* PuZn₂ (Fd-3m): r2SCAN meta-GGA electronic density of states at the Fermi level N(EF) 0.71 per eV per atom
* LaInTe₂ (R3m), +1% uniaxial strain along [11-20]: r2SCAN meta-GGA atomic volume 38.3 Å^3/atom
* Fe2CoB2 (P4/mbm): HSE06 hybrid DFT total magnetic moment per atom 1.33 μ_B/atom
* Ca₂PdSn₆ (Amm2): r2SCAN meta-GGA electric field gradient Vzz at Pd -4.18 ×10²¹ V/m², palladium electric field gradient (EFG) asymmetry parameter 0.35, magnitude of CQ(Pd) 66.6 MHz, highest pure quadrupole resonance frequency of palladium 19.5 MHz
* Y₆AuTe₅ (C2/m): r2SCAN+rVV10 ħω_p (intraband, unscreened) 2.39 eV, lowest principal unscreened plasma frequency 2.25 eV, energy of the lowest plasmon mode 15.44 eV, solar-weighted absorptance of an optically thick sample 61 %, daylight transmittance of a 10 nm film 56 %, spectral width of the hyperbolic regime 0.00 eV
* FeGaTeO6 (P-31c): r2SCAN+U (remark: without LO-TO splitting) highest phonon wavenumber at q = 0 (without LO–TO splitting) 740 cm^-1
* Ni₄Co₂AuIn₃ (Pm), +0.75% biaxial strain in the (001) plane: HSE06 hybrid DFT total magnetic moment per atom 0.63 μ_B/atom
* zinc-blende aluminum phosphide (F-43m), at 600 K: r2SCAN meta-GGA third- to second-order force ratio F3/F2 in percent at classical thermal displacements 22, four-phonon scattering as a percentage of all scattering of heat-carrying phonons 16, coherences' conductivity κC as a percentage of total lattice thermal conductivity 1